Simulation summary

Task: estimate the DFT (r2SCAN) result for C₆H₅AlO₆P₂ [P2₁/c].
Answer: r2SCAN band gap without spin-orbit coupling 4.25 eV

Q: What does DFT (r2SCAN) give for Ba1 K4 O9 Si3 [Ama2]?
A: The r2SCAN band gap without spin-orbit coupling is 5.01 eV.

Task: estimate the DFT (r2SCAN) result for Bi7Ta3O18 [C2/m].
Answer: r2SCAN band gap without spin-orbit coupling 2.86 eV

Task: estimate the DFT (r2SCAN) result for Br6 I1 Nb3 S1 [P3m1].
Answer: r2SCAN band gap without spin-orbit coupling 0.94 eV

Q: What does DFT (r2SCAN) give for Br1 Li7 N2 [Cmmm]?
A: The r2SCAN band gap without spin-orbit coupling is 2.13 eV.